First-principles data

Compound & Symmetry & System & measured & Method & Result \\
\hline
SSeW & P321 & - & - & optB86b-vdW & interlayer sliding barrier 0.14 meV Å⁻²; interlayer sliding barrier (at the harder gap if there are two) 0.20 meV Å⁻² \\
Al₂LaZn₂ & P4/nmm & - & - & r²SCAN & number of 3p electrons per aluminum atom in filled states 2.7; occupied Al 3p band center relative to the Fermi level -2.67 eV \\
RhScTe & F4̄3m & - & - & HSE & computed band-gap energy 1.07 eV \\
Al₆N₇Sc & P6₃ & - & - & r²SCAN & crystallographic density Dx 3.32 g/cm^3; E_hull (compound itself excluded from the hull) 68 meV per atom; cohesive energy per atom 5.86 eV per atom \\
FNa₅Nd₄O₁₆Si₄ & I4̄ & - & - & r²SCAN & max. polar LO freq. 1031 cm⁻¹ \\
BCDy₂ & Cmcm & spin-orbit: if heavy & - & r²SCAN with the coupling to phonons & Sommerfeld coefficient γ (r2SCAN, SOC-corrected where applicable) 12.39 mJ/(mol K²) \\
C28H40O2 & P-1 & - & - & r²SCAN+rVV10 & Vzz(O) -19.1 ×10²¹ V/m²; EFG asymmetry parameter η at the O site 0.27; absolute value of the nuclear quadrupole coupling constant of oxygen 11.8 MHz; highest-frequency O NQR line 3.50 MHz \\
Mn₃Ni₂Zn & C2/m & (3 1 0)-oriented surface & - & r²SCAN & surface energy γ 1.64 J/m² \\
In₃ZnZr₁₂ & P4/mmm & - & - & r²SCAN & avg. Bader vol. (Zr) 20.1 Å3; avg. Bader vol. (Zn) 23.2 Å3; avg. Bader vol. (In) 28.4 Å3 \\
Al₂CaCd₂Se₆ & P1 & - & - & r²SCAN & computed band-gap energy 2.17 eV \\
film of Ta₂B(001) [I4/mcm] on Ba₂Nb₅O₉(001) [P4/mmm] & - & - & - & r²SCAN+rVV10 & interfacial work of separation 3.27 J/m²; shortest nearest-neighbor distance across the interface 2.11 Å; junction contact potential 1.84 eV \\
NbO₁₂Rb₂U₃ & C2/m & - & - & HSE & maximum absolute site-projected moment within U spheres 0.86 μ_B \\
Au₄Cu₃ & I4/mmm & - & - & r²SCAN & crystallographic density Dx 15.52 g/cm^3; E_hull (compound itself excluded from the hull) 22 meV per atom; cohesive energy per atom 3.63 eV per atom; N(EF) 0.28 per eV per atom \\
BeHI & Cmc2₁ & - & - & r²SCAN+rVV10 shifted to the HSE06 gap & optical absorption edge at 1 μm⁻¹ (direct transitions only) 5.22 eV; computed absorption onset energy minus bandgap 0.39 eV; optical absorption edge at 10 μm⁻¹ (direct transitions only) 5.71 eV; absorption coefficient at 589 nm from direct transitions 0.00 per μm; photovoltaic efficiency limit of a 0.5 μm film from direct optical transitions 0.0 % \\
TeS2 & C2 & +2.4% biaxial strain in the (100) plane & - & PBEsol on HSE06 bands with spin–orbit coupling & 300 K electron mobility averaged over x, y and z 119.9 cm² V⁻¹ s⁻¹; electron mobility at 300 K averaged over directions in the strained plane 132.9 cm² V⁻¹ s⁻¹; μe at 300 K (⊥ strained plane) 93.86 cm² V⁻¹ s⁻¹; p-type carrier mobility at 300 K (orientational average) 59.39 cm² V⁻¹ s⁻¹; mean μp within the strained plane at T = 300 K 74.55 cm² V⁻¹ s⁻¹; hole drift mobility perpendicular to the plane of strain (T = 300 K) 29.07 cm² V⁻¹ s⁻¹ \\
Co₃Hf₂Zn & R3̄m & - & - & r²SCAN & unscreened Drude plasma energy 3.66 eV; minimum Drude plasma frequency over polarization directions 3.51 eV; position of the lowest plasmon resonance 15.67 eV; plasmonic figure of merit −ε′/ε″ at 633 nm 0.06; total solar absorptance of an opaque surface 39 %; daylight transmission at 10 nm thickness 19 % \\
film of ZrN(100) [Fm3̄m] on Bi₂Te₃(0001) [R3̄m] & - & - & - & r²SCAN+rVV10 & shortest nearest-neighbor distance across the interface 3.12 Å \\
CaS₃Zr & Pnma & calculated at 600 K & - & r²SCAN & κL along a in a single 100 nm grain 1.2 W/mK; intragrain lattice thermal conductivity along b for a grain size of 100 nm 1.7 W/mK; grain-interior phonon thermal conductivity parallel to c at 100 nm grain size 0.86 W/mK \\
low cristobalite (O₂Si) & - & uniaxially strained by +3% along [001] & unstrained O2Si (low-cristobalite, P41212): refractive index 1.484 (at 589 nm, 298 K, synthetic, mean index, white light, immersion); unstrained O2Si (α-quartz, P3121): exciton binding energy 0.6 eV (single crystal, approximate, absorption edge minus first exciton peak) & HSE06+BSE & binding energy of the lowest zero-momentum exciton 1.294 eV; 589 nm refractive index with excitonic contributions included 1.513 \\
C₈H₆BrN & P1̄ & - & - & HSE & computed band-gap energy 4.41 eV \\
AgCuMnSe₄Sn & I4̄ & - & - & HSE & magnetic moment 0.62 μB per atom \\
TeSO4 & Cc & Fe on Te's site & - & r²SCAN, against HSE06's band edges & defect donor level below the conduction band edge 3.30 eV; acceptor level above the VBM 0.89 eV; energy separation between the deepest defect level and the nearest band edge 1.71 eV; photon energy ħω_max at the maximum of the defect emission band 1.64 eV; classical energy barrier to non-radiative capture at the defect 0.81 eV \\
Br₆HgPbPu & P312 & - & - & r²SCAN+rVV10 shifted to the HSE06 gap & computed absorption onset energy minus bandgap 0.24 eV; optical absorption edge at 10 μm⁻¹ (direct transitions only) 1.04 eV; absorption coefficient at 589 nm from direct transitions 4.3 per μm; photovoltaic efficiency limit of a 0.5 μm film from direct optical transitions 19.7 % \\
EuLiSb & Pnma & (1 0 1)-oriented surface, outermost layer Li, subsurface Sb & - & r²SCAN+rVV10 & magnetization integrated within the sphere around each topmost Eu atom 6.89 μ_B \\
I₃Tm & C2/m & - & I3Tm (R-3): formation enthalpy -602 kJ/mol (298 K) & r²SCAN+rVV10 & E_f -1.59 eV per atom \\
cubic Na3SbSe4 & I-43m & - & - & GGA-PBEsol & lowest optical phonon frequency at Γ (imaginary shown as negative) 59.80 cm⁻¹ \\
C₂FKO₆Pb₂ & P6₃/mmc & - & - & r²SCAN+rVV10 & elastic constant C11 118 GPa; elastic constant C12 72.9 GPa; elastic constant C13 27.8 GPa; elastic constant C33 76.6 GPa; elastic constant C44 19.9 GPa \\
Cd₂O₆SnZr & R3 & - & - & r²SCAN & energy above the convex hull 32 meV per atom; cohesive energy per atom 4.99 eV per atom; crystallographic density Dx 6.95 g/cm^3; formation enthalpy with spin-orbit coupling -2.172 eV per atom \\
CaO₆SrTa₂ & Pmc2₁ & - & - & r²SCAN & bulk modulus 181 GPa \\
NaNi₂S₃ & P3̄m1 & - & - & r²SCAN & electron effective mass in the ab plane 0.39 m_e \\
CoO₄Pa & P4/nbm & - & - & HSE & computed Eg^dir 2.86 eV; bandgap calculated with spin–orbit coupling (SOC) 2.82 eV \\
PdTi8As4Te8 & P3m1 & - & - & r²SCAN & shear elastic modulus 25 GPa; Young's modulus 64 GPa \\